First-principles data

compound & symmetry & method & result \\
\hline
β-Zn3(PO4)2 & P21/c & r²SCAN & electrons per atom (filled shells, Zn 3d) 9.9; band centre from the valence band top (filled shells, Zn 3d) -4.07 eV; electrons per atom (filled shells, P 3p) 1.0; band centre from the valence band top (filled shells, P 3p) -5.24 eV; electrons per atom (filled shells, O 2p) 5.2; band centre from the valence band top (filled shells, O 2p) -3.10 eV \\
BiMnSnO$_{6}$ & No. 7 & r2SCAN+U & electrons per atom (filled shells, Sn 5s) 0.6; band centre from the Fermi level (filled shells, Sn 5s) -7.53 eV; electrons per atom (filled shells, Sn 5p) 0.8; band centre from the Fermi level (filled shells, Sn 5p) -5.05 eV; electrons per atom (filled shells, O 2p) 5.0; band centre from the Fermi level (filled shells, O 2p) -3.58 eV \\
Ni$_{8}$Ge$_{2}$Si & No. 71 & r²SCAN & electrons per atom (filled shells, Ni 3d) 8.9; band centre from the Fermi level (filled shells, Ni 3d) -2.04 eV; electrons per atom (filled shells, Ge 4s) 1.5; band centre from the Fermi level (filled shells, Ge 4s) -10.06 eV; electrons per atom (filled shells, Ge 4p) 3.2; band centre from the Fermi level (filled shells, Ge 4p) -4.66 eV \\
ScTiSnC & No. 186 & r²SCAN & electrons per atom (filled shells, Sc 3d) 1.9; electrons per atom (filled shells, Ti 3d) 2.8; band centre from the Fermi level (filled shells, Ti 3d) -2.33 eV; electrons per atom (filled shells, Sn 5s) 1.5; band centre from the Fermi level (filled shells, Sn 5s) -7.40 eV; electrons per atom (filled shells, Sn 5p) 2.9 \\
RaMn(SO4)2 & C2/m & r2SCAN+U & electrons per atom (filled shells, Mn 3d) 5.1; band centre from the valence band top (filled shells, Mn 3d) -1.76 eV; electrons per atom (filled shells, S 3p) 1.2; band centre from the valence band top (filled shells, S 3p) -7.11 eV; electrons per atom (filled shells, O 2p) 5.0; band centre from the valence band top (filled shells, O 2p) -3.89 eV \\
CeY3N4 & Cmmm & r²SCAN & electrons per atom (filled shells, Ce 5d) 1.7; band centre from the Fermi level (filled shells, Ce 5d) -3.29 eV; electrons per atom (filled shells, Ce 4f) 1.0; band centre from the Fermi level (filled shells, Ce 4f) -1.19 eV; electrons per atom (filled shells, Y 4d) 1.4; band centre from the Fermi level (filled shells, Y 4d) -3.05 eV \\
C$_{20}$H$_{31}$N$_{8}$O$_{11}$V$_{3}$Zn$_{2}$ & No. 1 & r2SCAN+rVV10 & electrons per atom (filled shells, Zn 3d) 9.9; band centre from the valence band top (filled shells, Zn 3d) -4.42 eV; electrons per atom (filled shells, V 3d) 3.0; band centre from the valence band top (filled shells, V 3d) -3.56 eV; electrons per atom (filled shells, C 2p) 2.8; band centre from the valence band top (filled shells, C 2p) -4.93 eV \\
Y$_{6}$Ru$_{2}$Bi & No. 71 & r²SCAN & electrons per atom (filled shells, Y 4d) 2.0; band centre from the Fermi level (filled shells, Y 4d) -1.65 eV; electrons per atom (filled shells, Ru 4d) 7.5; band centre from the Fermi level (filled shells, Ru 4d) -2.02 eV; electrons per atom (filled shells, Bi 6s) 1.6; band centre from the Fermi level (filled shells, Bi 6s) -11.46 eV \\
CaPdCuAl & No. 160 & r²SCAN & electrons per atom (filled shells, Pd 4d) 9.5; band centre from the Fermi level (filled shells, Pd 4d) -3.51 eV; electrons per atom (filled shells, Cu 3d) 9.8; band centre from the Fermi level (filled shells, Cu 3d) -3.13 eV; electrons per atom (filled shells, Al 3p) 2.7; band centre from the Fermi level (filled shells, Al 3p) -2.65 eV \\
Ti$_{2}$NbGa & No. 123 & r²SCAN & electrons per atom (filled shells, Ti 3d) 2.8; band centre from the Fermi level (filled shells, Ti 3d) -1.36 eV; electrons per atom (filled shells, Nb 4d) 4.5; band centre from the Fermi level (filled shells, Nb 4d) -1.57 eV; electrons per atom (filled shells, Ga 4s) 1.1; band centre from the Fermi level (filled shells, Ga 4s) -6.95 eV \\
Pd$_{6}$Pt$_{2}$Sn & No. 12 & r²SCAN & electrons per atom (filled shells, Pd 4d) 9.3; band centre from the Fermi level (filled shells, Pd 4d) -2.62 eV; electrons per atom (filled shells, Pt 5d) 9.0; band centre from the Fermi level (filled shells, Pt 5d) -3.02 eV; electrons per atom (filled shells, Sn 5s) 1.3; band centre from the Fermi level (filled shells, Sn 5s) -8.47 eV \\
Rb$_{3}$PbSn$_{2}$Cl$_{9}$ & No. 164 & r2SCAN+rVV10 & electrons per atom (filled shells, Rb 4p) 6.0; band centre from the valence band top (filled shells, Rb 4p) -12.12 eV; electrons per atom (filled shells, Pb 6s) 1.9; band centre from the valence band top (filled shells, Pb 6s) -7.93 eV; electrons per atom (filled shells, Pb 6p) 1.3; electrons per atom (filled shells, Sn 5s) 1.9 \\
Ti2NiPd6 & Fmmm & r²SCAN & electrons per atom (filled shells, Ti 3d) 2.7; band centre from the Fermi level (filled shells, Ti 3d) -2.94 eV; electrons per atom (filled shells, Ni 3d) 8.9; band centre from the Fermi level (filled shells, Ni 3d) -1.77 eV; electrons per atom (filled shells, Pd 4d) 9.3; band centre from the Fermi level (filled shells, Pd 4d) -3.36 eV \\
Ta$_{5}$Ga$_{4}$ & No. 193 & r²SCAN & electrons per atom (filled shells, Ta 5d) 4.1; band centre from the Fermi level (filled shells, Ta 5d) -2.36 eV; electrons per atom (filled shells, Ga 4s) 1.0; band centre from the Fermi level (filled shells, Ga 4s) -7.28 eV; electrons per atom (filled shells, Ga 4p) 2.3; band centre from the Fermi level (filled shells, Ga 4p) -3.32 eV \\
ZnIn$_{2}$Sn & No. 123 & r²SCAN & electrons per atom (filled shells, Zn 3d) 10; band centre from the Fermi level (filled shells, Zn 3d) -7.64 eV; electrons per atom (filled shells, In 5s) 1.4; band centre from the Fermi level (filled shells, In 5s) -4.78 eV; electrons per atom (filled shells, In 5p) 2.1; band centre from the Fermi level (filled shells, In 5p) -3.89 eV \\
Cs$_{2}$PbGeCl$_{6}$ & No. 225 & r2SCAN+rVV10 & electrons per atom (filled shells, Cs 5p) 6.0; band centre from the valence band top (filled shells, Cs 5p) -8.61 eV; electrons per atom (filled shells, Pb 6s) 1.9; band centre from the valence band top (filled shells, Pb 6s) -7.56 eV; electrons per atom (filled shells, Pb 6p) 1.4; electrons per atom (filled shells, Ge 4s) 1.9 \\